Compound, Symmetry, Functional, Remark, Result
TiRu2RhAl2, "Cmmm, #65", PET-OMat-S (machine-learned potential), -, volume of the unit cell 167.0 Å³; number of atoms in the cell 12
1T-vanadium dichloride, -, r2SCAN+rVV10, -, unit-cell volume 63.27 Å³; number of atoms in the cell 3
BeMg3S2Te2, R3m, DFT-HSE06, -, "volume of the conventional unit cell (hexagonal axes, Z = 3) 603.1 Å³; volume per atom 25.13 Å³"
CsAlP2Se2S5, "C2, #5", r2SCAN+rVV10, -, unit cell volume 571.8 Å³; number of formula units Z 2
Li3U4O12, "P312, #149", DFT-r2SCAN, -, volume of the unit cell (19 atoms) 246.2 Å³; volume per atom 12.96 Å³
orthorhombic silicon disulfide, "Ibam, #72", PBE+D3(BJ), -, volume of the unit cell 284.1 Å³; number of formula units Z 4; volume per atom 23.67 Å³
Ca3Bi2Fe2O9, "Cmc21, #36", DFT-r2SCAN, -, cell volume 942.7 Å³; number of atoms in the cell 64
RbNaAu4, "F-43m, #216", DFT-r2SCAN, -, conventional cell volume 528.2 Å³; number of atoms in the cell 24
Mg4(BH4)(BO3)2F, "P2, #3", r2SCAN+rVV10, -, unit cell volume 240.1 Å³; number of formula units Z 1
Ni6PGa2, "P-62m, #189", DFT-PBEsol, -, cell volume V (9 atoms) 101.7 Å³
Bi4NiCoO8, P-1, r2SCAN+U, -, volume of the unit cell (Z = 1) 204.4 Å³
CsNiCrBr6, "F-43m, #216", DFT-PBE, -, cell volume V (Z = 4) 1100 Å³
RbYRuH6, "F-43m, #216", revTPSS, -, volume of the conventional unit cell (Z = 4) 408.4 Å³
In3BP4, P-4m2, GFN1-xTB (tight binding), -, unit cell volume (Z = 1) 181.3 Å³; volume per atom 22.66 Å³
Mg3Cu2In, "P4/mmm, #123", DFT-PBEsol, -, volume of the unit cell (Z = 1) 105.0 Å³; volume per atom 17.50 Å³
Zr3ZnO, "Cmcm, #63", DFT-PBEsol, -, cell volume V (Z = 4) 329.4 Å³; volume per atom 16.47 Å³
Mg3PdAl, "Pmmn, #59", BEEF-vdW, doubtful: it relaxed to a cell whose proportions differ from the given one's by over 8%, conventional cell volume 196.0 Å³; number of atoms in the cell 10
MgHgZnTe3, Imm2, DFT-PBEsol, -, volume of the unit cell 382.7 Å³; number of atoms in the cell 12; volume per atom 31.89 Å³
InCdBiCl6, "P312, #149", DFT-r2SCAN, -, unit cell volume (9 atoms) 287.8 Å³; volume per atom 31.97 Å³
ZnIr2Te4, Fd-3m, r2SCAN+rVV10, -, cell volume V (Z = 8) 1403 Å³
Ag2SiS3, "P21/c, #14", DFT-r2SCAN, -, unit-cell volume (Z = 4) 515.5 Å³
CdSc4Sb4Se, "R3m, #160", DFT-PBEsol, -, volume of the unit cell (hexagonal axes) 1002 Å³; number of atoms in the cell 30
SrIrIn2, "Cmcm, #63", r2SCAN+rVV10, -, volume of the conventional unit cell 380.9 Å³; number of atoms in the cell 16; volume per atom 23.81 Å³
Ca2MgO3, P-3m1, r2SCAN+D3(BJ), -, unit cell volume 72.48 Å³; number of atoms in the cell 6